DFT results

Li4MnPtO6 in C2, #5; r2SCAN+U; cell volume V (Z = 2) 209.5 Å³
NbAgIn in Cmcm, #63; DFT-HSE06; unit-cell volume 225.7 Å³; number of formula units Z 4
Ba2Mg4PtHg3 in P4mm; DFT-r2SCAN; unit cell volume 267.9 Å³; number of formula units Z 1
K2NaAgF4 in P2/m, #10; DFT-r2SCAN; cell volume V 127.8 Å³; number of formula units Z 1